## Mg3Sn2ZnO6 (space group P4mm), at 1.5 GPa
DFT (LDA) results
electron band mass: 0.34 m0